DFT results

r2SCAN+rVV10 predicts that Bi2Te7Cl8 (P-1) has a mean Bi Bader volume of 20.9 Å3, a mean Te Bader volume of 34.2 Å3 and a mean Cl Bader volume of 29.6 Å3.
r2SCAN+U predicts that Ca2MnSbO6 (P-1) has a mean Ca Bader volume of 11.4 Å3, a mean Mn Bader volume of 7.9 Å3, a mean Sb Bader volume of 8.8 Å3 and a mean O Bader volume of 13.0 Å3.
r2SCAN predicts that BaPdAu (P-6m2) has a mean Ba Bader volume of 26.4 Å3, a mean Pd Bader volume of 26.1 Å3 and a mean Au Bader volume of 29.3 Å3.
r2SCAN gives Fe2Ni7 (P-31m) a mean Fe Bader volume of 10.3 Å3 and a mean Ni Bader volume of 11.0 Å3.
r2SCAN+rVV10 gives SrNiBi3 (Pmn21) a mean Sr Bader volume of 20.5 Å3, a mean Ni Bader volume of 16.5 Å3 and a mean Bi Bader volume of 34.0 Å3.
r2SCAN gives Y4Rh2Ga (R-3m) a mean Y Bader volume of 17.2 Å3, a mean Rh Bader volume of 34.7 Å3 and a mean Ga Bader volume of 24.9 Å3.
r2SCAN gives α-zinc phosphide a mean Zn Bader volume of 14.3 Å3 and a mean P Bader volume of 24.3 Å3.
r2SCAN predicts that V4MoSn (Cmmm) has a mean V Bader volume of 12.4 Å3, a mean Mo Bader volume of 19.4 Å3 and a mean Sn Bader volume of 20.6 Å3.